Simulation summary

| formula | symmetry | functional | result |
|---|---|---|---|
| Br4CsI2RbSn | I-4m2 | revTPSS | volume of the unit cell (Z = 2) 722.3 Å³ |
| As6BGa5 | Cm | GFN1-xTB (tight binding) | unit cell volume 525.3 Å³; number of atoms in the cell 24 |
| RhIn2 | Fm-3m | DFT (PBEsol) | unit cell volume 247.5 Å³; number of formula units Z 4; volume per atom 20.62 Å³ |
| Bi4Th3O11I2 | Cm | r²SCAN+rVV10 | unit-cell volume (Z = 2) 727.6 Å³ |
| 3C-silicon carbide | - | optB88-vdW | unit cell volume 83.66 Å³; number of formula units Z 4 |
| La3O7Ta | C2221 | DFT (PBEsol) | cell volume 654.8 Å³; number of formula units Z 4; volume per atom 14.88 Å³ |
| CaCr2O4 | Pnma | r2SCAN meta-GGA | unit cell volume (Z = 4) 285.6 Å³ |
| Cl4MgSr | P4/mmm | DFT (PBE) | unit cell volume (6 atoms) 151.7 Å³ |
| Ru3Si2U | P6/mmm | DFT (PBE) | unit cell volume 96.12 Å³; number of atoms in the cell 6 |
| AlGaInP3 | Cc | PET-OMAD-S (machine-learned potential) | cell volume V 524.2 Å³; number of formula units Z 4 |
| Al5As6In | P3m1 | DFT (PBEsol) | unit cell volume 284.0 Å³; number of atoms in the cell 12; volume per atom 23.66 Å³ |
| MoTa6W5 | Immm | r²SCAN+rVV10 | conventional cell volume (Z = 2) 398.9 Å³ |